{"compound": "AlAs1−xSbx (x = 0.125)/In0.375Al0.625P0.9375Sb0.0625 heterojunction, strained to GaAs (110)", "method": "HSE06 + SOC", "conduction band offset of In0.375Al0.625P0.9375Sb0.0625 with respect to AlAs0.875Sb0.125 [eV]": 0.021, "valence band offset of AlAs0.875Sb0.125 with respect to In0.375Al0.625P0.9375Sb0.0625 [eV]": 0.289, "theoretical band gap of AlAs0.875Sb0.125 [eV]": 1.599, "theoretical band gap of In0.375Al0.625P0.9375Sb0.0625 [eV]": 1.909}
{"compound": "Gd2YTaO7", "space_group": "Cmcm, #63", "method": "HSE06", "theoretical minimum vertical gap between the valence and conduction bands [eV]": 5.21, "theoretical E_gap with SO coupling [eV]": 4.93}
{"compound": "Zr2RuIr3Si4", "space_group": "P-4m2, #115", "method": "r2SCAN", "electronic DOS at the Fermi energy [per eV per atom]": 0.40}
{"compound": "RbCuZnF6", "space_group": "Imma", "method": "HSE06", "theoretical minimum vertical gap between the valence and conduction bands [eV]": 2.63}